Computed values

MACE-MPA-0 (machine-learned potential) run on wurtzite zinc(II) selenide (space group P6_3mc) finished: volume of the conventional unit cell (4 atoms) = 95.23 Å³
DFT-LDA run on NiAuSn2 (space group P-3m1) finished: volume of the conventional unit cell (4 atoms) = 75.08 Å³
r2SCAN meta-GGA run on SiGe (space group P-6m2) finished: volume of the conventional unit cell = 85.28 Å³, number of atoms in the cell = 4
DFT (PBEsol) run on cubic potassium trifluorozincate finished: volume of the conventional unit cell = 66.84 Å³, number of formula units Z = 1